DFT results

CuPt-ordered InGaAs2 [R3m]
functional: HSE06 with spin–orbit coupling
undoped electrical conductivity over relaxation time along the a axis at room temperature: 0.00046 ×10¹⁸ per Ω m s
undoped electrical conductivity over relaxation time along the a axis at 600 K: 0.058 ×10¹⁸ per Ω m s
undoped electrical conductivity over relaxation time along the a axis at 900 K: 0.37 ×10¹⁸ per Ω m s
ratio of c-axis electrical conductivity to relaxation time at room temperature without doping: 0.00029 ×10¹⁸ per Ω m s
ratio of c-axis electrical conductivity to relaxation time at 600 K without doping: 0.038 ×10¹⁸ per Ω m s
ratio of c-axis electrical conductivity to relaxation time at 900 K without doping: 0.23 ×10¹⁸ per Ω m s

CaAu₂SnSe₄ [I222]
functional: r²SCAN with spin–orbit coupling
relaxation-time-normalized electrical conductivity of the undoped crystal at 600 K: 1.2e-05 ×10¹⁸ per Ω m s
relaxation-time-normalized electrical conductivity of the undoped crystal at 900 K: 0.0016 ×10¹⁸ per Ω m s

Y2ScIn3Te6 [C2/m]
functional: r²SCAN with spin–orbit coupling
remark: The undoped crystal's own electrons and holes change the coefficient by 10 μV/K or more up to 10¹⁹ per cm³ at 300 K, up to 10¹⁹ at 600 K and up to 10²⁰ at 900 K, and the second set's often at heavier doping and lower temperature too. Those values, of which some even have their sign reversed, hang on the overlap, and on giving electrons and holes the same relaxation time. r2SCAN can close a real gap. HSE06 gives these bands no gap
undoped electrical conductivity normalised by relaxation time τ (third principal axis, 300 K): 6.5 ×10¹⁸ per Ω m s
undoped electrical conductivity normalised by relaxation time τ (third principal axis, 600 K): 9.3 ×10¹⁸ per Ω m s
undoped electrical conductivity normalised by relaxation time τ (third principal axis, 900 K): 12 ×10¹⁸ per Ω m s

Cu₂CdIn₂Se₅ [Cm]
functional: r²SCAN with spin–orbit coupling
remark: The undoped crystal's own electrons and holes change the coefficient by 10 μV/K or more up to 10¹⁹ per cm³ at 300 K, up to 10²⁰ at 600 K and up to 10²⁰ at 900 K, and the second set's often at heavier doping and lower temperature too. Those values, of which some even have their sign reversed, hang on the gap, and on giving electrons and holes the same relaxation time. r2SCAN can close a real gap. HSE06 gives these bands a gap of 0.58 eV
relaxation-time-normalized electrical conductivity of the undoped crystal at room temperature: 0.88 ×10¹⁸ per Ω m s
relaxation-time-normalized electrical conductivity of the undoped crystal at 600 K: 2.0 ×10¹⁸ per Ω m s
relaxation-time-normalized electrical conductivity of the undoped crystal at 900 K: 3.5 ×10¹⁸ per Ω m s

HoAs [Fm-3m]
functional: r²SCAN with spin–orbit coupling
remark: The undoped crystal's own electrons and holes change the coefficient by 10 μV/K or more up to 10²⁰ per cm³ at 300 K, up to 10²¹ at 600 K and up to 10²¹ at 900 K, and the second set's often at heavier doping and lower temperature too. Those values, of which some even have their sign reversed, hang on the overlap, and on giving electrons and holes the same relaxation time. r2SCAN can close a real gap. In the DFT code and without spin-orbit coupling, HSE06 gives these bands no gap
relaxation-time-normalized electrical conductivity of the undoped crystal at room temperature: 80 ×10¹⁸ per Ω m s
relaxation-time-normalized electrical conductivity of the undoped crystal at 600 K: 82 ×10¹⁸ per Ω m s
relaxation-time-normalized electrical conductivity of the undoped crystal at 900 K: 85 ×10¹⁸ per Ω m s

V₂O₅ [C2/m]
functional: r²SCAN with spin–orbit coupling
intrinsic conductivity per unit relaxation time (σ/τ) along the best-conducting principal axis at T = 900 K: 0.00016 ×10¹⁸ per Ω m s
undoped electrical conductivity normalised by relaxation time τ (second principal axis, 900 K): 8.8e-05 ×10¹⁸ per Ω m s
undoped electrical conductivity normalised by relaxation time τ (third principal axis, 900 K): 4.1e-05 ×10¹⁸ per Ω m s

ZnIn₃AsSe₄ [P1]
functional: r²SCAN with spin–orbit coupling
relaxation-time-normalized electrical conductivity of the undoped crystal at 600 K: 3.6e-05 ×10¹⁸ per Ω m s
relaxation-time-normalized electrical conductivity of the undoped crystal at 900 K: 0.0033 ×10¹⁸ per Ω m s

SrAu2SnSe4 [I222]
functional: r²SCAN with spin–orbit coupling
remark: The undoped crystal's own electrons and holes change the coefficient by 10 μV/K or more up to 10¹⁸ per cm³ at 900 K, and the second set's often at heavier doping and lower temperature too. Those values hang on the gap, and on giving electrons and holes the same relaxation time. r2SCAN usually makes a gap too narrow. HSE06 gives these bands a gap of 1.28 eV
relaxation-time-normalized electrical conductivity of the undoped crystal at 600 K: 0.00061 ×10¹⁸ per Ω m s
relaxation-time-normalized electrical conductivity of the undoped crystal at 900 K: 0.022 ×10¹⁸ per Ω m s